half-Heusler NbIrSn by HSE06 hybrid DFT -> theoretical band gap 1.33 eV
La2Ni3As (Fmmm) by r2SCAN meta-GGA -> theoretical band gap 0.00 eV
ordered Rb0.75K0.25I (Cmmm), -1% biaxial strain in the (001) plane by r2SCAN+D3(BJ)-ATM -> theoretical band gap 4.53 eV
delafossite AgInO2 (R-3m), on the r2SCAN structure by mTASK -> theoretical band gap 1.45 eV [lab value: band gap = 1.92 eV (α, delafossite)]